First-principles data

formula	method	average Bader charge of Ti [e]	average Bader charge of O [e]
Magnéli phase Ti7O13	r2SCAN+U	2.31	-1.24